Computed values

- cubic RhMgDy$_{4}$ in F-43m: r2SCAN meta-GGA density of states at the Fermi level 0.88 per eV per atom